| formula | space group | method | N(E_F) [per eV per atom] |
|---|---|---|---|
| lanthanum tetraboride | P4/mbm | r²SCAN | 0.11 |
| La6Sb2PTe3 | C2/m | r2SCAN+rVV10 | 0.41 |
| Ti2VGa | P4/mmm | r²SCAN | 1.08 |
| MnCo2Ru | P4/mmm | r²SCAN | 0.63 |
| CoMnCr2Se6 | R3 | r²SCAN | 0.32 |
| La2NiRh | Amm2 | r²SCAN | 0.58 |
| Cs3CaCe2S6 | C2/m | r2SCAN+rVV10 | 0.90 |
| Sr4AgAuN2 | Amm2 | r²SCAN | 0.046 |
| NiRh | C2 | r²SCAN | 1.04 |
| Sc12Co6Ga | Im-3 | r²SCAN | 0.65 |
| CuInGa | Pmmm | r²SCAN | 0.27 |
| Nb3C2 | Fddd | r²SCAN | 0.54 |